Computed values

We ran r²SCAN on recoil-free γ-ray resonance absorption by antimony-121 in Pr$_{3}$SbO$_{7}$ [No. 63] and found that its Sb isomer shift relative to InSb is 7.98 mm/s, its eQV_zz(Sb) is -5.24 mm/s, its electric field gradient V$_{zz}$ at Sb is 11.9 ×10²¹ V/m² and its EFG asymmetry parameter η at the Sb site is 0.09.
We ran r²SCAN on recoil-free γ-ray resonance absorption by antimony-121 in La$_{2}$MgCSb [No. 123] and found that its Sb isomer shift relative to InSb is 1.14 mm/s, its eQV_zz(Sb) is 5.56 mm/s, its electric field gradient V$_{zz}$ at Sb is -12.7 ×10²¹ V/m² and its EFG asymmetry parameter η at the Sb site is 0.00.
When recoil-free γ-ray resonance absorption by antimony-121 in CuSbAs$_{2}$ [No. 122] is calculated with r2SCAN+rVV10, the Sb isomer shift relative to InSb is -0.88 mm/s, the eQV_zz(Sb) is 0.24 mm/s, the electric field gradient V$_{zz}$ at Sb is -0.55 ×10²¹ V/m² and the EFG asymmetry parameter η at the Sb site is 0.00.
We ran r²SCAN on recoil-free γ-ray resonance absorption by antimony-121 in Na$_{2}$ZnSbH [No. 11] and found that its Sb isomer shift relative to InSb is 1.20 mm/s, its eQV_zz(Sb) is -3.93 mm/s, its electric field gradient V$_{zz}$ at Sb is 8.96 ×10²¹ V/m² and its EFG asymmetry parameter η at the Sb site is 0.31.
When recoil-free γ-ray resonance absorption by antimony-121 in RbSbP$_{2}$S$_{6}$ [No. 4] is calculated with r2SCAN+rVV10, the Sb isomer shift relative to InSb is -6.75 mm/s, the eQV_zz(Sb) is 6.40 mm/s, the electric field gradient V$_{zz}$ at Sb is -14.6 ×10²¹ V/m² and the EFG asymmetry parameter η at the Sb site is 0.16.
We ran r²SCAN on recoil-free γ-ray resonance absorption by antimony-121 in Zr$_{4}$C$_{2}$SbP [No. 187] and found that its Sb isomer shift relative to InSb is 0.16 mm/s, its eQV_zz(Sb) is 10.96 mm/s, its electric field gradient V$_{zz}$ at Sb is -25.0 ×10²¹ V/m² and its EFG asymmetry parameter η at the Sb site is 0.00.
When recoil-free γ-ray resonance absorption by antimony-121 in La$_{2}$Rh$_{5}$Sb$_{2}$ [No. 123] is calculated with r²SCAN, the Sb isomer shift relative to InSb is 2.00 mm/s, the eQV_zz(Sb) is -9.17 mm/s, the electric field gradient V$_{zz}$ at Sb is 20.9 ×10²¹ V/m² and the EFG asymmetry parameter η at the Sb site is 0.00.
We ran r²SCAN on recoil-free γ-ray resonance absorption by antimony-121 in Cu$_{3}$Mg$_{2}$SbO$_{6}$ [No. 167] and found that its Sb isomer shift relative to InSb is 7.34 mm/s, its eQV_zz(Sb) is -2.12 mm/s, its electric field gradient V$_{zz}$ at Sb is 4.83 ×10²¹ V/m² and its EFG asymmetry parameter η at the Sb site is 0.00.
When recoil-free γ-ray resonance absorption by antimony-121 in GdSbI$_{6}$ [No. 5] is calculated with r2SCAN+rVV10, the Sb isomer shift relative to InSb is -8.44 mm/s, the eQV_zz(Sb) is 0.56 mm/s, the electric field gradient V$_{zz}$ at Sb is -1.27 ×10²¹ V/m² and the EFG asymmetry parameter η at the Sb site is 0.36.
We ran r2SCAN+rVV10 on recoil-free γ-ray resonance absorption by antimony-121 in La$_{6}$PtSb$_{2}$ [No. 189] and found that its Sb isomer shift relative to InSb is 1.28 mm/s.
When recoil-free γ-ray resonance absorption by antimony-121 in AuSb$_{2}$ [No. 205] is calculated with r²SCAN, the Sb isomer shift relative to InSb is -2.18 mm/s, the eQV_zz(Sb) is 1.15 mm/s, the electric field gradient V$_{zz}$ at Sb is -2.62 ×10²¹ V/m² and the EFG asymmetry parameter η at the Sb site is 0.00.
When recoil-free γ-ray resonance absorption by antimony-121 in La$_{6}$SbS$_{5}$ [No. 12] is calculated with r2SCAN+rVV10, the Sb isomer shift relative to InSb is 1.16 mm/s, the eQV_zz(Sb) is 0.25 mm/s, the electric field gradient V$_{zz}$ at Sb is -0.57 ×10²¹ V/m² and the EFG asymmetry parameter η at the Sb site is 0.27.
We ran r²SCAN on recoil-free γ-ray resonance absorption by antimony-121 in Ni$_{6}$Ge$_{2}$Sb [No. 189] and found that its Sb isomer shift relative to InSb is 2.62 mm/s, its eQV_zz(Sb) is -7.49 mm/s, its electric field gradient V$_{zz}$ at Sb is 17.1 ×10²¹ V/m² and its EFG asymmetry parameter η at the Sb site is 0.00.
When recoil-free γ-ray resonance absorption by antimony-121 in Pb$_{2}$SbAt [No. 166] is calculated with r2SCAN+rVV10, the Sb isomer shift relative to InSb is 0.03 mm/s, the eQV_zz(Sb) is 2.36 mm/s, the electric field gradient V$_{zz}$ at Sb is -5.37 ×10²¹ V/m² and the EFG asymmetry parameter η at the Sb site is 0.00.
We ran r2SCAN+rVV10 on recoil-free γ-ray resonance absorption by antimony-121 in Sr$_{2}$YbSbBr$_{3}$ [No. 123] and found that its Sb isomer shift relative to InSb is 1.71 mm/s, its eQV_zz(Sb) is -2.05 mm/s, its electric field gradient V$_{zz}$ at Sb is 4.67 ×10²¹ V/m² and its EFG asymmetry parameter η at the Sb site is 0.00.
When recoil-free γ-ray resonance absorption by antimony-121 in SrRh$_{2}$SnSb [No. 129] is calculated with r²SCAN, the Sb isomer shift relative to InSb is 1.24 mm/s, the eQV_zz(Sb) is 8.04 mm/s, the electric field gradient V$_{zz}$ at Sb is -18.3 ×10²¹ V/m² and the EFG asymmetry parameter η at the Sb site is 0.00.
When recoil-free γ-ray resonance absorption by antimony-121 in Zr$_{6}$PdSb$_{2}$ [No. 189] is calculated with r²SCAN, the Sb isomer shift relative to InSb is 2.12 mm/s, the eQV_zz(Sb) is -0.87 mm/s, the electric field gradient V$_{zz}$ at Sb is 1.99 ×10²¹ V/m² and the EFG asymmetry parameter η at the Sb site is 0.00.
When the 121Sb Mössbauer spectrum of Pt2GaSb [P-6m2] is calculated with r²SCAN, the Sb isomer shift relative to InSb is 0.50 mm/s, the eQV_zz(Sb) is -1.23 mm/s, the electric field gradient V$_{zz}$ at Sb is 2.80 ×10²¹ V/m² and the EFG asymmetry parameter η at the Sb site is 0.00.
We ran r²SCAN on recoil-free γ-ray resonance absorption by antimony-121 in NbV$_{2}$Sb [No. 40] and found that its Sb isomer shift relative to InSb is 3.42 mm/s, its eQV_zz(Sb) is -1.34 mm/s, its electric field gradient V$_{zz}$ at Sb is 3.06 ×10²¹ V/m² and its EFG asymmetry parameter η at the Sb site is 0.16.
When recoil-free γ-ray resonance absorption by antimony-121 in Li$_{4}$CrW$_{2}$SbO$_{12}$ [No. 1] is calculated with r²SCAN, the Sb isomer shift relative to InSb is 8.72 mm/s, the eQV_zz(Sb) is 1.39 mm/s, the electric field gradient V$_{zz}$ at Sb is -3.17 ×10²¹ V/m² and the EFG asymmetry parameter η at the Sb site is 0.36.
When recoil-free γ-ray resonance absorption by antimony-121 in BaSbO$_{2}$I [No. 63] is calculated with r2SCAN+rVV10, the Sb isomer shift relative to InSb is -3.58 mm/s, the eQV_zz(Sb) is 11.42 mm/s, the electric field gradient V$_{zz}$ at Sb is -26.1 ×10²¹ V/m² and the EFG asymmetry parameter η at the Sb site is 0.31.
When the 121Sb Mössbauer spectrum of MgNi2Fe3Sb(PO4)6 [P1] is calculated with r²SCAN, the Sb isomer shift relative to InSb is 9.29 mm/s, the eQV_zz(Sb) is 1.77 mm/s, the electric field gradient V$_{zz}$ at Sb is -4.05 ×10²¹ V/m² and the EFG asymmetry parameter η at the Sb site is 0.35.
We ran r2SCAN+rVV10 on the 121Sb Mössbauer spectrum of Fe2SbI8 [Cm] and found that its Sb isomer shift relative to InSb is -7.80 mm/s, its eQV_zz(Sb) is 0.87 mm/s, its electric field gradient V$_{zz}$ at Sb is -1.99 ×10²¹ V/m² and its EFG asymmetry parameter η at the Sb site is 0.13.